First-principles data

Compound	Space group	Functional	Result	experiment
Ti2S	#164	DFT-PBEsol	softest optical mode frequency at q = 0 (negative if unstable) 179.8 cm^-1; direction-averaged CLTE at 300 K 7.902 ×10⁻⁶ K⁻¹; linear thermal expansion coefficient perpendicular to the c axis at 300 K 5.834 ×10⁻⁶ K⁻¹; CTE ∥ c at 300 K 12.04 ×10⁻⁶ K⁻¹; heat-capacity-weighted average of the mode Grüneisen parameters at 300 K 1.324; molar heat capacity at constant pressure and 300 K 67.02 J/(mol K)	Ti2S (η): linear thermal expansion coefficient = 10.5 10⁻⁶/K (293 K)
VW3CN3	Pmm2	PBEsol+DMFT	electronic heat capacity coefficient 8.832 mJ/(mol K²)	-
Y8Si5As	#82	DFT (r2SCAN)	E_hull 27 meV/atom; crystal binding energy relative to isolated atoms 5.16 eV per atom; electronic DOS g(E_F) 0.76 per eV per atom; band value of the electronic specific heat coefficient 25.2 mJ/(mol K²); density 4.55 g/cc	-
Pd4NbTa	#47	DFT (r2SCAN)	E_hull 1 meV/atom; crystal binding energy relative to isolated atoms 5.58 eV per atom; electronic DOS g(E_F) 0.58 per eV per atom; band value of the electronic specific heat coefficient 8.28 mJ/(mol K²); density 12.44 g/cc; E_form (SOC) -0.444 eV per atom	-